DFT results

Within DFT (LDA), ZrTaSi (100) [P4/nmm, tetragonal] (7.6 Å thick layer) is found to have an E_vac − EF of 4.22 eV.